Simulation summary

r2SCAN run on YCo2Zn10 (space group Fmmm) finished: mean Bader basin volume (Y) = 15.5 Å³, mean Bader basin volume (Co) = 13.3 Å³, mean Bader basin volume (Zn) = 14.7 Å³